DFT results

| crystal | space group | system | method | optical gap (first bright exciton, SOC-corrected) [eV] |
|---|---|---|---|---|
| LiDy2TaO6 | P21/c | gap: G0W0 | derived from HSE06, and from the Bethe-Salpeter equation (on r²SCAN's bands, from G0W0's gap), with any spin-orbit correction | 5.43 |